First-principles data

HSE06+SOC gives electrons in BaSrNF in R3m a largest ratio of power factor to scattering time at room temperature with a thermopower of at least 100 μV/K in magnitude of 9.0 ×10¹⁰ W/(m K² s). r2SCAN+rVV10 with HSE06 band edges predicts that the Cu3PSe4(010)/Rb2Se3(110) heterointerface has a valence-band edge of the film above that of the substrate of 0.44 eV and a conduction-band edge of the film above that of the substrate of -0.03 eV.